DFT (r2SCAN) run on YSi3 (space group Cmcm, #63) finished: V_zz(Y) = -2.44 ×10²¹ V/m², asymmetry parameter of the electric field gradient at Y = 0.02
r2SCAN+rVV10 run on C16H14Cl3N3O (space group P-1) finished: V_zz(O) = -13.7 ×10²¹ V/m², asymmetry parameter of the electric field gradient at O = 0.79, O quadrupolar coupling constant C_Q (absolute value) = 8.50 MHz, maximum oxygen nuclear quadrupole resonance (NQR) frequency = 2.33 MHz